Simulation summary

Task: estimate the DFT-LDA result for Ru2TiY [P4/mmm].
Answer: formation energy per atom -0.49 eV atom⁻¹

Q: What does DFT (r2SCAN) give for ZnNiCoNb [F-43m]?
A: The formation energy per atom is -0.22 eV atom⁻¹.

Task: estimate the optB88-vdW result for Pt4GeTe5 [R-3m] (remark: doubtful: it includes the strain energy of another functional's geometry).
Answer: formation energy per atom -0.14 eV atom⁻¹

Q: What does DFT (PBEsol) give for BiLiSr [P-6m2]?
A: The formation energy per atom is -0.77 eV atom⁻¹.

Q: What does DFT (r2SCAN) give for Zn2SnHgTe4 [C2/m]?
A: The formation energy per atom is -0.21 eV atom⁻¹.

Task: estimate the r2SCAN+U result for a random alloy of LuV0.25Cr0.75O3 [Pnma].
Answer: formation energy per atom -3.21 eV atom⁻¹

Q: What does SCAN+rVV10 give for Sb4Te3 [R-3m] (remark: doubtful: it includes the strain energy of another functional's geometry)?
A: The formation energy per atom is -0.06 eV atom⁻¹.

Q: What does hybrid DFT (HSE06) give for RbAuC2 [P42/mmc]?
A: The formation energy per atom is 0.17 eV atom⁻¹.

Q: What does r2SCAN+rVV10 give for K3BiP2S8 [P212121]?
A: The formation energy per atom is -0.89 eV atom⁻¹.

Q: What does DFT (PBEsol) give for Hf4SeSTe6 [P3m1] (remark: doubtful: it includes the strain energy of another functional's geometry)?
A: The formation energy per atom is -0.96 eV atom⁻¹.

Q: What does DFT (PBEsol) give for GaRhV3Te8 [R3m]?
A: The formation energy per atom is -0.34 eV atom⁻¹.

Task: estimate the r2SCAN+rVV10 result for Pt2CoTe6 [C2/m].
Answer: formation energy per atom -0.31 eV atom⁻¹

Q: What does DFT (r2SCAN) give for TaSrF7 [P21/m]?
A: The formation energy per atom is -3.83 eV atom⁻¹.

Task: estimate the DFT (r2SCAN) result for Sn2Au2PtGe2 [C2/m].
Answer: formation energy per atom -0.16 eV atom⁻¹

Task: estimate the hybrid DFT (HSE06) result for SnMgCu2S3Se [Cc] (remark: doubtful: it includes the strain energy of another functional's geometry).
Answer: formation energy per atom -0.60 eV atom⁻¹

Q: What does DFT (r2SCAN) give for CuPt4Mn [P21/m]?
A: The formation energy per atom is -0.36 eV atom⁻¹.